DFT results

Formula	Symmetry	Case	Theory	Remark	Result
Zr$_{2}$AuZn$_{3}$	Fmmm	-	r2SCAN	-	mean Bader basin volume (Zr) 15.2 Å³; mean Bader basin volume (Au) 24.2 Å³; mean Bader basin volume (Zn) 16.6 Å³
PbAl$_{2}$I$_{2}$Br$_{6}$	C2/m	-	HSE06	-	calculated least direct gap 3.98 eV; calculated band gap with spin-orbit coupling 3.12 eV; calculated least direct gap with spin-orbit coupling 3.15 eV
NaBaGaF$_{6}$	P312	point defect v$_\text{F}$[0], 27-atom simulation cell, with respect to the elemental phases	HSE06	-	formation energy 6.0 eV
ZrPt$_{2}$Zn$_{2}$	I4/mmm	-	r2SCAN	-	colour CIELAB (L*) 77; colour CIELAB (a*) -2; colour CIELAB (b*) 6; colour CIELAB (C*) 6
K$_{3}$NpO$_{4}$(OH)$_{2}$·2H$_{2}$O	P2$_{1}$/c	-	r2SCAN	-	rms displacement at 298 K (K, a) 0.145 Å; rms displacement at 298 K (K, b) 0.139 Å; rms displacement at 298 K (K, c) 0.131 Å; rms displacement at 298 K (Np, a) 0.103 Å; rms displacement at 298 K (Np, b) 0.094 Å; rms displacement at 298 K (Np, c) 0.096 Å
Pt5GeSb	P4/mmm	-	r2SCAN	-	mean Bader charge (Pt) -0.35 e; mean Bader charge (Ge) 0.78 e; mean Bader charge (Sb) 0.99 e
Zr$_{4}$RuIr$_{3}$	I4/mmm	-	r2SCAN	-	interband ε2 (0.5 eV) 136; interband ε2 (0.75 eV) 54; interband ε2 (1 eV) 32; interband ε2 (1.25 eV) 24; interband ε2 (1.5 eV) 21; interband ε2 (2 eV) 18
Zr$_{5}$Mn$_{4}$Ir	P4/mmm	-	r2SCAN	-	largest spin moment within a sphere 3.69 μB
Ti$_{2}$V$_{3}$Ni	R$\bar{3}$m	-	HSE06	-	volume 14 Å³/atom
CaAgInF6	P42nm	electrons	r2SCAN + SOC	-	Seebeck coefficient at 300 K (doping 1e+18 per cm³) -418 μV/K; Seebeck coefficient at 300 K (doping 1e+19 per cm³) -226 μV/K; Seebeck coefficient at 300 K (doping 1e+20 per cm³) -75 μV/K
ordered CsSnBr$_{0.5}$Cl$_{2.5}$	Cm	-	r2SCANh+SOC	-	calculated band gap 3.3 eV
Mg$_{2}$InBi$_{2}$	P4/mbm	-	r2SCAN+rVV10	-	plasma frequency 5.11 eV; rms Fermi velocity 8.69 ×10⁵ m/s; resistivity times mean free path 18.6 ×10⁻¹⁶ Ω m²; lowest plasma frequency 3.26 eV; highest plasma frequency 7.55 eV; resistivity times mean free path along best axis 9.95 ×10⁻¹⁶ Ω m²
ZrNbSe$_{2}$Te$_{2}$	P2/m	-	PET-OMat-S (machine-learned potential)	doubtful: it includes the strain energy of another functional's geometry	formation energy -0.9 eV/atom
Zr$_{4}$ZnAlC$_{2}$	P$\bar{6}$m2	-	r2SCAN	-	colour CIELAB (L*) 68; colour CIELAB (a*) 3; colour CIELAB (b*) -5; colour CIELAB (C*) 6
ordered Ca$_{3}$SbAs$_{0.5}$P$_{0.5}$	P2$_{1}$/c	point defect Sb$_\text{As}$, under the most favorable growth conditions for the defect	r2SCAN+rVV10 with HSE06 band edges	-	formation energy with Fermi level at valence band top (charge +2) 0.73 eV; formation energy with Fermi level at valence band top (charge +1) 0.52 eV; formation energy with Fermi level at valence band top (charge 0) 0.64 eV
Tm$_{2}$CoGe$_{2}$	C2/m	-	r2SCAN	-	field gradient Vzz (Co) 4.48 ×10²¹ V/m²; field gradient's asymmetry (Co) 0.62; quadrupole coupling size (Co) 45.5 MHz; highest NQR line (Co) 9.35 MHz
Ti$_{3}$Rh$_{2}$Pt$_{2}$ (001) surface	C2/m	slab thickness = 12.6 Å	HSE06	doubtful: it includes the strain energy of another functional's geometry	surface energy 2.1 J/m2
Ho(OH)3	P63/m	electrons	HSE06	-	Seebeck coefficient at 600 K (doping 1e+18 per cm³) -509 μV/K; Seebeck coefficient at 600 K (doping 1e+19 per cm³) -313 μV/K; Seebeck coefficient at 600 K (doping 1e+20 per cm³) -136 μV/K
La$_{2}$Y$_{3}$Ge$_{4}$	P2$_{1}$/c	-	r2SCAN+rVV10	-	formation energy -1.0 eV/atom
InVF$_{6}$	Fm$\bar{3}$m	-	r2SCAN+U	-	net magnetic moment 0.2 μB/atom
K2Mn3V2O8(OH)2	C2/m	-	r2SCAN+U	-	elastic constant (C44) 32.4 GPa; elastic constant (C55) 20.2 GPa; elastic constant (C66) 21.1 GPa; elastic constant (C15) 0.6 GPa; elastic constant (C25) -7.9 GPa; elastic constant (C35) -11.3 GPa
Hg$_{2}$TeBr$_{3}$	P2$_{1}$/c	-	r2SCAN+rVV10	-	mean Bader charge (Hg) 0.52 e; mean Bader charge (Te) 0.31 e; mean Bader charge (Br) -0.45 e
C$_{6}$H$_{10}$Cl$_{4}$N$_{4}$Sn	P$\bar{1}$	external pressure of 2 GPa	r2SCAN+D3(BJ)	-	volume 12 Å³/atom
Ba2LaCo2TaO8	P2/m	-	r2SCAN+U shifted to the HSE06 gap	-	calculated onset above band gap 1.80 eV; onset of direct absorption at 10 per μm 4.41 eV; direct absorption at 589 nm 0.012 per μm; efficiency of an ideal solar cell 0.5 μm thick by direct absorption 0.9 %